DFT results

According to r2SCAN+SOC, MnFeIrAl [F-43m] has a MAE per unit volume of -3.01 MJ/m³ and an E$_{MCA}$ of -0.49 meV per magnetic atom.
According to r2SCAN+SOC, MnSnGeCl$_{6}$ [P-31c] has a MAE per unit volume of -0.035 MJ/m³ and an E$_{MCA}$ of -0.051 meV per magnetic atom.
According to r2SCAN+SOC, Li5MnO4 [P-1] has a MAE per unit volume of 1.05 MJ/m³ and an E$_{MCA}$ of 0.56 meV per magnetic atom.
At the r2SCAN+SOC level, La$_{2}$MnGa$_{10}$ [I4/mmm] shows a MAE per unit volume of -0.25 MJ/m³, an E$_{MCA}$ of -0.40 meV per magnetic atom and a spin-only saturation magnetization μ₀M_s of 0.13 T.
At the r2SCAN+SOC level, Ca5MnO6 [C2/m] shows a MAE per unit volume of 0.0095 MJ/m³ and an E$_{MCA}$ of 0.0094 meV per magnetic atom.
According to r2SCAN+SOC, FePd$_{5}$Au$_{2}$ [I4/mmm] has a MAE per unit volume of -0.78 MJ/m³, an E$_{MCA}$ of -0.60 meV per magnetic atom and a spin-only saturation magnetization μ₀M_s of 0.41 T.
At the r2SCAN+SOC level, BaCuCrTe$_{3}$ [Cmcm] shows a MAE per unit volume of 0.21 MJ/m³, an E$_{MCA}$ of 0.21 meV per magnetic atom, a μ₀H_K of 2.4 T, a κ (magnetic hardness) of 2.36, a theoretical maximum energy product of 9 kJ/m³ and a spin-only saturation magnetization μ₀M_s of 0.22 T.
According to r2SCAN+SOC, Cr2TiSe6 [C2/m] has a MAE per unit volume of 0.11 MJ/m³, an E$_{MCA}$ of 0.067 meV per magnetic atom and a spin-only saturation magnetization μ₀M_s of 0.29 T.
According to r2SCAN+SOC, LiMnSnS$_{4}$ [Imma] has a MAE per unit volume of 0.48 MJ/m³ and an E$_{MCA}$ of 0.43 meV per magnetic atom.
According to r2SCAN+SOC, ZrTaCr [Imma] has a MAE per unit volume of 5.68 MJ/m³ and an E$_{MCA}$ of 2.0 meV per magnetic atom.
According to r2SCAN+SOC, Fe$_{2}$RhPt [P4/mmm] has a MAE per unit volume of -4.81 MJ/m³ and an E$_{MCA}$ of -0.81 meV per magnetic atom.
According to r2SCAN+SOC, Tl2CaMnCl6 [R-3] has a MAE per unit volume of -0.029 MJ/m³ and an E$_{MCA}$ of -0.048 meV per magnetic atom.
At the r2SCAN+SOC level, GaRuO$_{4}$ [P2$_{1}$/c] shows a MAE per unit volume of 0.60 MJ/m³.
At the r2SCAN+SOC level, TiVSb [Pmmn] shows a MAE per unit volume of 0.23 MJ/m³ and an E$_{MCA}$ of 0.079 meV per magnetic atom.
At the r2SCAN+SOC level, CsAgMnBr$_{4}$ [P2$_{1}$/m] shows a MAE per unit volume of 0.051 MJ/m³ and an E$_{MCA}$ of 0.071 meV per magnetic atom.
According to r2SCAN+SOC, Fe$_{4}$NiPd$_{2}$Pt$_{2}$ [C2/m] has a MAE per unit volume of 0.70 MJ/m³, a μ₀H_K of 1.2 T, a κ (magnetic hardness) of 0.66, a theoretical maximum energy product of 399 kJ/m³ and a spin-only saturation magnetization μ₀M_s of 1.42 T.